DFT results

| Compound | Space group | Case | Theory | Conduction band minimum below the vacuum level [eV] |
|---|---|---|---|---|
| Cs₂RbBiF₆(1 0 0) surface | Fm3̄m | outermost layer RbBiF₄, subsurface F, from the bulk band edges | DFT-r2SCAN | -0.86 |
| Fr₃OI(101̄0) surface | P6₃/mmc | 14.1 Å film | TM | 1.80 |